Calculated properties

Crystal  System  Functional  Remark  Result
(011)-oriented orthorhombic CsO$_{4}$Re surface  terminated by a half layer of O over Re, a half layer of O and O, from the bulk band edges  r2SCAN meta-GGA  -  VBM depth below vacuum 8.90 eV
melt-quenched amorphous Ge$_{0.78}$Pb$_{0.22}$O$_{1.78}$  -  r2SCAN meta-GGA  a learned potential made the glass  static relative permittivity 8.841